First-principles data

| Formula | Symmetry | Theory | Conventional cell volume [Å³] | Number of atoms in the cell | Volume per atom [Å³] |
|---|---|---|---|---|---|
| ZnMoO4 (zinc molybdate) | P2/c | PBEsol | 130.1 | 12 | 10.84 |